Calculated properties

Compound; Space group; Method; Heat of formation [eV/atom]
orthorhombic K2MgFeF6; #71; r2SCAN+U; -3.19